First-principles data

| Crystal | Symmetry | Method | Volumetric mass density [g/cm^3] | Energy relative to competing phases [meV/atom] | Cohesive energy of the solid [eV per atom] |
|---|---|---|---|---|---|
| Rb14Si4Te3F24 | R3 | DFT-r2SCAN | 3.36 | 0 | 4.25 |
| InW2N5 | Cccm | DFT-r2SCAN | 5.52 | 145 | 5.52 |